DFT results

Crystal; Symmetry; Method; Result
Mg2HfZn9; No. 166; r²SCAN; "real part ε_1 of the complex permittivity for 633 nm light 0.24; imaginary permittivity ε″ at 633 nm 26"
CuIrO4; No. 109; r²SCAN; compression modulus 218 GPa